Computed values

Q: What does r2SCAN+rVV10 give for YIr(CN)₄ (I4/m) (face: (0 0 1))?
A: The {001} Wulff area fraction is 53 %.